Calculated properties

Task: estimate the PBEsol result for Cd2STe (P3m1).
Answer: cell volume V 116.1 Å³ and number of atoms in the cell 4

Q: What does PBEsol give for cubic Zn₃V (Pm-3m)?
A: The unit cell volume is 53.16 Å³ and the number of atoms in the cell is 4.

Task: estimate the MS2 result for C15 YFe2 (Fd-3m).
Answer: conventional cell volume (Z = 8) 379.2 Å³

Task: estimate the r²SCAN result for CaLa2Bi2 (P4/mbm).
Answer: unit cell volume (10 atoms) 343.2 Å³

Q: What does r²SCAN give for trigonal TiYbSbO₆ (P312)?
A: The volume of the conventional unit cell is 109.8 Å³ and the number of atoms in the cell is 9.

Q: What does PET-OMAD-S (machine-learned potential) give for cubic AlZr₃ (Pm-3m)?
A: The volume of the unit cell is 81.04 Å³ and the number of formula units Z is 1.

Task: estimate the GFN1-xTB (tight binding) result for tetragonal PbSi₃C₂Ge₂ (P-4m2).
Answer: unit cell volume 137.8 Å³ and number of atoms in the cell 8

Q: What does HSE06 give for CrAl2ScN (P4/mmm) (remark: doubtful: it relaxed to a cell whose proportions differ from the given one's by over 8%)?
A: The cell volume V is 72.93 Å³ and the number of formula units Z is 1.

Task: estimate the r²SCAN result for DyPt4As3 (P4/mmm).
Answer: cell volume (8 atoms) 148.5 Å³

Task: estimate the PBE result for CaPb3 (Pm-3m).
Answer: unit cell volume 122.0 Å³ and number of atoms in the cell 4

Task: estimate the SevenNet-l3i5 (machine-learned potential) result for orthorhombic Zr₃O₄ (Fmmm).
Answer: cell volume 357.0 Å³ and number of formula units Z 4

Q: What does N12 give for monoclinic VNb₆ (C2/m)?
A: The unit cell volume is 239.4 Å³, the number of formula units Z is 2 and the volume per atom is 17.10 Å³.

Task: estimate the r2SCAN+rVV10 result for Ba2CdO3 (Immm).
Answer: volume of the conventional unit cell 222.8 Å³ and number of atoms in the cell 12

Q: What does PBEsol give for tetragonal CuNi₃ (I4/mmm)?
A: The volume of the unit cell (8 atoms) is 84.70 Å³.

Q: What does PBEsol give for monoclinic SnSiO₄ (C2)?
A: The cell volume V is 437.5 Å³ and the number of formula units Z is 4.

Q: What does r2SCAN+U give for monoclinic UTl₃F₇ (Cm)?
A: The cell volume V (Z = 2) is 449.5 Å³.